Computed values

Q: What does HSE06 give for ScAlN2 (P4/nmm) (at 3 GPa)?
A: The softest optical mode frequency at q = 0 (negative if unstable) is 141.1 cm^-1.

Q: What does r2SCAN with HSE06 band edges give for P on O's site in HfO2 (Pca21) (site 4a at 0.13 0.43 0.36, in the growth that favours it most) (remark: further charges may be stable)?
A: The defect formation enthalpy with the Fermi energy at midgap is 4.29 eV.

Q: What does r2SCAN+U give for iron(II) sulfite (R-3, No. 148)?
A: The specific isochoric heat capacity cv at T = 298 K is 0.657 J g⁻¹ K⁻¹.

Task: estimate the r²SCAN result for zirconia (C2/m, No. 12).
Answer: n-type DOS effective mass 4.0 m_0, conduction band effective density of states Nc at 300 K 2e+20 cm^-3, energy offset of the second conduction band from the first 0.24 eV, hole effective mass mp* 6.2 m_0, hole density-of-states effective mass 10 m_0 and hole effective density of states (Nv) at 300 K 8.1e+20 cm^-3

Q: What does r2SCAN and HSE06 give for Gd4Hf3O12 (P-1, No. 2)?
A: The vibrational frequency with the highest IR intensity is 274 cm^-1, the band strength A of the most intense IR absorption is 3382 km/mol, the sum of infrared (IR) band intensities is 18015 km/mol and the frequency of the highest polar LO mode is 710 cm^-1.

Task: estimate the r2SCAN+rVV10 result for LiAg2BrCl2 (Cmc2_1, No. 36).
Answer: c-axis hole mass mh,c 1.8 m_0, hole eff. mass (a direction) 2.9 m_0 and hole eff. mass (b direction) 6.7 m_0

Task: estimate the HSE12 result for Sc3As2S (P-3m1, No. 164).
Answer: DOS within ~0.2 eV of EF 0.228 states/eV per atom, Hill shear modulus 67.10 GPa, Young's modulus E in the Hill approximation 163.4 GPa, second-order elastic constant C11 181.9 GPa, second-order elastic constant C12 48.69 GPa and second-order elastic constant C13 60.20 GPa

Q: What does EAM (force field) give for Pd5AuCu2 (I4/mmm, No. 139) (remark: without LO-TO splitting)?
A: The ω_max(Γ) is 222 cm^-1.

Task: estimate the HSE06 result for LaSc3Se6 (P21/m).
Answer: theoretical smallest valence-to-conduction band separation at the same k-point 1.04 eV, mass density 5.14 g/cc and ΔE vs. competing phases 34 meV per atom

Q: What does r²SCAN give for Ti2Fe2Co2InAl (P-4m2)?
A: The free-carrier plasma frequency is 2.08 eV, the Fermi-surface rms average of vF is 2.65 ×10⁵ m/s, the ρλ is 34.6 ×10⁻¹⁶ Ω m², the minimum unscreened plasma frequency is 1.25 eV, the maximum Drude plasma frequency is 2.39 eV and the best-axis ρλ is 26.8 ×10⁻¹⁶ Ω m².

Q: What does r2SCAN shifted to the HSE06 gap give for LaMnN2 (P1, No. 1)?
A: The theoretical energy difference ΔE (absorption onset minus band gap) is 0.15 eV, the absorption threshold for vertical transitions at α = 10 μm⁻¹ is 1.33 eV, the 589 nm absorption coefficient due to k-conserving transitions is 31 per μm and the theoretical maximum power conversion efficiency of a 0.5 μm thick solar cell from direct absorption is 28.0 %.

Q: What does r²SCAN give for NaVO3 (Cc) (remark: without LO-TO splitting)?
A: The ω_max(Γ) is 938 cm^-1.

Q: What does r²SCAN give for MgRhAg2 (P4/mmm, No. 123)?
A: The ρλ along the worst axis is 12.5 ×10⁻¹⁶ Ω m².

Q: What does HSE06 give for PbMgSe2 (Amm2, No. 38)?
A: The theoretical bandgap energy is 1.08 eV.

Q: What does r²SCAN give for LiRa2Fe2N3 (C2/c, No. 15)?
A: The unsigned on-site spin magnetic moment (Fe, w/ SOC) is 2.54 μ_B.

Task: estimate the r²SCAN result for a (001)-oriented surface of Ba7Hf4Nb2O19 (I4/mmm, No. 139).
Answer: surface energy σ 0.56 J m⁻²